When LaWN3 (lanthanum tungsten nitride) (R3c, #161) is calculated with Boltzmann equation in r²SCAN+rVV10, the share of the lattice thermal conductivity that is tunnelling between modes at 300 K by the Boltzmann equation in r2SCAN is 6.38 %, the ratio of the best direction's lattice thermal conductivity to the worst's at 300 K by the Boltzmann equation in r2SCAN is 1.08, the lattice thermal conductivity in its worst direction at 300 K by the Boltzmann equation in r2SCAN is 7.17 W/(m K), the mean width of the phonons, as a share of their frequency, at 300 K by the Boltzmann equation in r2SCAN is 1.80 %, the mean lattice thermal conductivity at 300 K by the Boltzmann equation in r2SCAN is 7.55 W/(m K) and the mean lattice thermal conductivity in r2SCAN with dispersion forces at 300 K in grains of 20 nm is 4.28 W/(m K).

We ran Boltzmann equation in r²SCAN+D4 on GeSe (Cmcm) and found that its share of the lattice thermal conductivity that is tunnelling between modes at 300 K by the Boltzmann equation in r2SCAN is 1.26 % and its mean width of the phonons, as a share of their frequency, at 300 K by the Boltzmann equation in r2SCAN is 1.66 %.

When BeCdSi2P4 (I-4) is calculated with Boltzmann equation in r²SCAN, the share of the lattice thermal conductivity that is tunnelling between modes at 300 K by the Boltzmann equation in r2SCAN is 0.34 %, the ratio of the best direction's lattice thermal conductivity to the worst's at 300 K by the Boltzmann equation in r2SCAN is 1.05, the lattice thermal conductivity in its worst direction at 300 K by the Boltzmann equation in r2SCAN is 19.59 W/(m K), the mean width of the phonons, as a share of their frequency, at 300 K by the Boltzmann equation in r2SCAN is 0.43 %, the mean lattice thermal conductivity at 300 K by the Boltzmann equation in r2SCAN is 20.25 W/(m K) and the mean lattice thermal conductivity in r2SCAN at 300 K in grains of 20 nm is 4.06 W/(m K).

When SrAs2P (C2/m, #12) is calculated with Boltzmann equation in r²SCAN, the share of the lattice thermal conductivity that is tunnelling between modes at 300 K by the Boltzmann equation in r2SCAN is 3.25 % and the mean width of the phonons, as a share of their frequency, at 300 K by the Boltzmann equation in r2SCAN is 1.66 %.

When KLiZnS2 (I-4m2) is calculated with Boltzmann equation in r²SCAN+rVV10, the share of the lattice thermal conductivity that is tunnelling between modes at 300 K by the Boltzmann equation in r2SCAN is 2.85 %, the ratio of the best direction's lattice thermal conductivity to the worst's at 300 K by the Boltzmann equation in r2SCAN is 2.46, the lattice thermal conductivity in its worst direction at 300 K by the Boltzmann equation in r2SCAN is 1.75 W/(m K), the mean width of the phonons, as a share of their frequency, at 300 K by the Boltzmann equation in r2SCAN is 1.94 %, the mean lattice thermal conductivity at 300 K by the Boltzmann equation in r2SCAN is 3.46 W/(m K) and the mean lattice thermal conductivity in r2SCAN with dispersion forces at 300 K in grains of 50 nm is 2.2 W/(m K).

When chalcopyrite BeSiAs2 is calculated with Boltzmann equation in r²SCAN, the share of the lattice thermal conductivity that is tunnelling between modes at 300 K by the Boltzmann equation in r2SCAN is 0.34 %, the ratio of the best direction's lattice thermal conductivity to the worst's at 300 K by the Boltzmann equation in r2SCAN is 1.01, the lattice thermal conductivity in its worst direction at 300 K by the Boltzmann equation in r2SCAN is 123.64 W/(m K), the mean width of the phonons, as a share of their frequency, at 300 K by the Boltzmann equation in r2SCAN is 0.21 % and the mean lattice thermal conductivity in r2SCAN at 300 K is 124.0 W/(m K).

We ran Boltzmann equation in r²SCAN on CuPt-ordered InGaP2 and found that its share of the lattice thermal conductivity that is tunnelling between modes at 300 K by the Boltzmann equation in r2SCAN is 0.00 %, its ratio of the lattice thermal conductivity in r2SCAN at 300 K in the best direction to that in the worst is 1.08, its lattice thermal conductivity in r2SCAN at 300 K in the worst direction is 42.45 W/(m K), its mean width of the phonons, as a share of their frequency, in r2SCAN at 300 K is 0.5 % and its mean lattice thermal conductivity at 300 K by the Boltzmann equation in r2SCAN is 44.64 W/(m K).

When CdZn3S4 (P-43m, #215) is calculated with Boltzmann equation in r²SCAN, the share of the lattice thermal conductivity that is tunnelling between modes at 300 K by the Boltzmann equation in r2SCAN is 1.22 %, the ratio of the best direction's lattice thermal conductivity to the worst's at 300 K by the Boltzmann equation in r2SCAN is 1.00, the lattice thermal conductivity in its worst direction at 300 K by the Boltzmann equation in r2SCAN is 14.97 W/(m K), the mean width of the phonons, as a share of their frequency, at 300 K by the Boltzmann equation in r2SCAN is 1.48 % and the mean lattice thermal conductivity in r2SCAN at 300 K is 15.0 W/(m K).

We ran Boltzmann equation in r²SCAN on ZnBeO2 (I-42d, #122) and found that its share of the lattice thermal conductivity that is tunnelling between modes at 300 K by the Boltzmann equation in r2SCAN is 1.14 %, its ratio of the best direction's lattice thermal conductivity to the worst's at 300 K by the Boltzmann equation in r2SCAN is 1.20, its lattice thermal conductivity in its worst direction at 300 K by the Boltzmann equation in r2SCAN is 23.46 W/(m K), its mean width of the phonons, as a share of their frequency, at 300 K by the Boltzmann equation in r2SCAN is 0.89 % and its mean lattice thermal conductivity in r2SCAN at 300 K is 26.62 W/(m K).

We ran Boltzmann equation in r²SCAN+rVV10 on Ga2BiP (I-42d) and found that its share of the lattice thermal conductivity that is tunnelling between modes at 300 K by the Boltzmann equation in r2SCAN is 1.00 %, its ratio of the best direction's lattice thermal conductivity to the worst's at 300 K by the Boltzmann equation in r2SCAN is 1.22, its lattice thermal conductivity in its worst direction at 300 K by the Boltzmann equation in r2SCAN is 10.78 W/(m K), its mean width of the phonons, as a share of their frequency, at 300 K by the Boltzmann equation in r2SCAN is 0.50 % and its mean lattice thermal conductivity in r2SCAN with dispersion forces at 300 K is 12.3 W/(m K).

We ran Boltzmann equation in r²SCAN on ThGeO4 (thorium germanate) (I41/amd, #141) and found that its share of the lattice thermal conductivity that is tunnelling between modes at 300 K by the Boltzmann equation in r2SCAN is 3.00 %, its ratio of the best direction's lattice thermal conductivity to the worst's at 300 K by the Boltzmann equation in r2SCAN is 1.15, its lattice thermal conductivity in its worst direction at 300 K by the Boltzmann equation in r2SCAN is 10.69 W/(m K), its mean width of the phonons, as a share of their frequency, at 300 K by the Boltzmann equation in r2SCAN is 1.30 % and its mean lattice thermal conductivity in r2SCAN at 300 K is 11.22 W/(m K).

We ran Boltzmann equation in r²SCAN+rVV10 on HfSeS (P3m1, #156) and found that its share of the lattice thermal conductivity that is tunnelling between modes at 300 K by the Boltzmann equation in r2SCAN is 0.49 %, its ratio of the best direction's lattice thermal conductivity to the worst's at 300 K by the Boltzmann equation in r2SCAN is 6.07, its lattice thermal conductivity in r2SCAN with dispersion forces at 300 K in the worst direction is 2.39 W/(m K), its mean width of the phonons, as a share of their frequency, in r2SCAN with dispersion forces at 300 K is 3.1 % and its mean lattice thermal conductivity at 300 K by the Boltzmann equation in r2SCAN is 10.46 W/(m K).

We ran Boltzmann equation in r²SCAN+rVV10 on HfSe2 (hafnium diselenide) (P-3m1, #164) and found that its share of the lattice thermal conductivity that is tunnelling between modes at 300 K by the Boltzmann equation in r2SCAN is 0.85 %, its ratio of the best direction's lattice thermal conductivity to the worst's at 300 K by the Boltzmann equation in r2SCAN is 5.25, its lattice thermal conductivity in its worst direction at 300 K by the Boltzmann equation in r2SCAN is 2.16 W/(m K), its mean width of the phonons, as a share of their frequency, at 300 K by the Boltzmann equation in r2SCAN is 2.76 % and its mean lattice thermal conductivity in r2SCAN with dispersion forces at 300 K is 8.29 W/(m K).

When aragonite-type lanthanum borate is calculated with Boltzmann equation in r²SCAN, the share of the lattice thermal conductivity that is tunnelling between modes at 300 K by the Boltzmann equation in r2SCAN is 7.27 %, the ratio of the best direction's lattice thermal conductivity to the worst's at 300 K by the Boltzmann equation in r2SCAN is 1.01, the lattice thermal conductivity in its worst direction at 300 K by the Boltzmann equation in r2SCAN is 4.07 W/(m K), the mean width of the phonons, as a share of their frequency, at 300 K by the Boltzmann equation in r2SCAN is 2.24 % and the mean lattice thermal conductivity in r2SCAN at 300 K is 4.09 W/(m K).

We ran Boltzmann equation in r²SCAN+rVV10 on ZnPt3O6 (Cmmm, #65) and found that its share of the lattice thermal conductivity that is tunnelling between modes at 300 K by the Boltzmann equation in r2SCAN is 0.86 %, its ratio of the best direction's lattice thermal conductivity to the worst's at 300 K by the Boltzmann equation in r2SCAN is 1.72, its lattice thermal conductivity in its worst direction at 300 K by the Boltzmann equation in r2SCAN is 18.25 W/(m K), its mean width of the phonons, as a share of their frequency, at 300 K by the Boltzmann equation in r2SCAN is 0.94 % and its mean lattice thermal conductivity in r2SCAN with dispersion forces at 300 K is 24.7 W/(m K).

We ran Boltzmann equation in r²SCAN+rVV10 on BaSn3S4 (Pm, #6) and found that its share of the lattice thermal conductivity that is tunnelling between modes at 300 K by the Boltzmann equation in r2SCAN is 13.81 %, its ratio of the best direction's lattice thermal conductivity to the worst's at 300 K by the Boltzmann equation in r2SCAN is 1.68, its lattice thermal conductivity in its worst direction at 300 K by the Boltzmann equation in r2SCAN is 0.91 W/(m K), its mean width of the phonons, as a share of their frequency, at 300 K by the Boltzmann equation in r2SCAN is 5.38 % and its mean lattice thermal conductivity in r2SCAN with dispersion forces at 300 K is 1.16 W/(m K).